Calculated properties

face-centered cubic molybdenum by DFT (PBEsol) → cell volume (4 atoms) 62.08 Å³
Ir3RhCo6 [P3m1] by hybrid DFT (HSE06) (remark: doubtful: the cell isn't fully relaxed) → volume of the unit cell 130.1 Å³, number of atoms in the cell 10, volume per atom 13.01 Å³
ZnSiO3 [Cmme] by hybrid DFT (HSE06) → cell volume 560.8 Å³, number of formula units Z 8, volume per atom 14.02 Å³
InGaTe2 [I222] by SevenNet-0 (machine-learned potential) (remark: doubtful: it relaxed to a cell whose proportions differ from the given one's by over 8%) → cell volume 504.9 Å³, number of formula units Z 4
Al4Ti3O12 [R-3] by DFT (r2SCAN) → unit cell volume (hexagonal axes, 57 atoms) 532.6 Å³
Sc6Al2O [Fm-3m] by DFT (r2SCAN) → unit-cell volume 688.7 Å³, number of atoms in the cell 36, volume per atom 19.13 Å³
TaPd2 [Immm] by DFT (PBEsol) → cell volume (6 atoms) 91.60 Å³
BeHg4Te5 [I-4] by mBEEF → cell volume V 634.4 Å³, number of atoms in the cell 20
Pd3Hf [Pm-3m] by PET-OMAD-S (machine-learned potential) → unit cell volume 61.86 Å³, number of atoms in the cell 4
Cs2TiW3O12 [Cm] by hybrid DFT (HSE06) → cell volume V 544.7 Å³, number of atoms in the cell 36
baddeleyite-type titanium dioxide by DFT (r2SCAN) → cell volume V 115.7 Å³, number of atoms in the cell 12
half-Heusler HfNiSn [F-43m] by PET-OMat-S (machine-learned potential) → unit cell volume 227.3 Å³, number of formula units Z 4